r²SCAN run on AcLiTeO5 (C2/c) finished: computed bandgap = 3.44 eV
r²SCAN run on Nb9Ni2S6 (P-62m) (remark: metallic, and in good metals electrons carry most of the heat) finished: B/G ratio = 2.18, longitudinal sound velocity = 5.75 km s⁻¹, shear wave velocity = 3.06 km s⁻¹, Debye-averaged speed of sound = 3.42 km s⁻¹, ΘD = 388 K, minimum lattice thermal conductivity κ_min = 0.96 W m-1 K-1
r²SCAN run on (1 0 0)-oriented GaCa3As3 surface (Pnma) finished: E_vac − E_VBM = 3.42 eV
r2SCAN+rVV10 run on SnHfYN3 (P3m1) finished: crystallographic density Dx = 8.00 g cm⁻³, energy above the convex hull of competing phases = 189 meV/atom, energy of cohesion = 6.08 eV/atom
r2SCAN with HSE06 band edges run on GaHf on amorphous HfO2 (remark: a learned potential made the glass; doubtful) finished: hole Schottky barrier = 4.187 eV
HSE06 run on VH2P3O10 (P21/c) finished: computed minimum vertical gap between the valence and conduction bands = 3.38 eV
HSE06 run on Pb3SrS4 (R-3m), +1% uniaxial strain along [1-100] finished: volume = 27.0 Å³/atom
r2SCAN + spin-orbit coupling run on forsterite (Mg2SiO4) (Pnma), holes finished: thermoelectric power at 900 K and a carrier density of 1e+18 cm⁻³ = 757 μV/K, thermoelectric power at 900 K and a carrier density of 1e+19 cm⁻³ = 559 μV/K, thermoelectric power at 900 K and a carrier density of 1e+20 cm⁻³ = 361 μV/K, thermoelectric power at 900 K and a carrier density of 1e+21 cm⁻³ = 170 μV/K
r²SCAN run on Zr2TiO6 (P42/mnm) finished: root-mean-square displacement of Zr along one axis at 298 K = 0.073 Å, root-mean-square displacement of Ti along one axis at 298 K = 0.079 Å, root-mean-square displacement of O along one axis at 298 K = 0.077 Å
r²SCAN run on Al5PSb4 (I-4), at 3 GPa finished: second-order elastic constant C33 = 106.7 GPa, second-order elastic constant C44 = 46.74 GPa, Hill-averaged Poisson ratio = 0.291, longitudinal wave speed cL in a polycrystal = 5.437 km s⁻¹, transverse wave speed cT in a polycrystalline solid = 2.954 km s⁻¹, Debye temperature ΘD from the average sound velocity = 330.2 K
HSE06 run on MoMnSb (F-43m) finished: computed bandgap = 0.00 eV
r²SCAN run on Ba5Nb3TaO15 (P-3m1), random substitutional alloy finished: ΔEf = -3.24 eV/atom
r2SCAN+U shifted to the HSE06 gap run on FeCu2F6 (P21/c) finished: principal refractive index at 589 nm (axis inclined 53° to c) = 0.00, RI at 589 nm (along b) = 0.00, index of refraction at 589 nm along a principal axis tilted 20° from a = 1.13
r²SCAN run on CuAsTe (Pnma), (011) surface finished: specific surface energy = 0.35 J m-2
r²SCAN run on SrPtGe (P-6m2) finished: volume-normalised absorption cross-section of a small spherical particle in water over 400–700 nm = 28 μm²/μm³, volume-normalised absorption cross-section of a small spherical particle in water over 700–1350 nm = 7.3 μm²/μm³
HSE06 run on TiK2Si6O15 (P21) finished: computed minimum vertical gap between the valence and conduction bands = 5.45 eV, computed band-gap energy (incl. SOC) = 5.45 eV